Simulation summary

## zircon-type ErPO4, point defect Hf_{Er}
r2SCAN with HSE06 band edges results
ZPL energy for hole capture by the 0 charge state: 6.04 eV
E_rel (h⁺ capture at q = 0): 0.87 eV
mean phonon energy E_ph for capture of a hole by the 0 charge state: 97 meV
lower-bound estimate of the Huang–Rhys parameter S for hole trapping in charge state 0: 9.0
classical barrier ΔE_b for non-radiative hole capture in the 0 charge state: 7.70 eV
E_em (radiative h⁺ capture, initial charge 0): 5.17 eV

## BaGa(BO3)F2 (space group #176), point defect N_{O}
r2SCAN with HSE06 band edges results
remark: further charges may be stable
E_ZPL (electron capture, initial charge 0): 4.02 eV
Franck–Condon shift for electron capture at charge 0: 1.50 eV
average phonon energy for electron capture in charge state 0: 80 meV
Huang–Rhys factor (lower bound) for electron capture in the 0 charge state: 18.8
classical CC-diagram barrier to nonradiative electron trapping by a defect of charge 0: 1.06 eV
emission maximum assuming radiative electron capture by a center of charge 0: 2.52 eV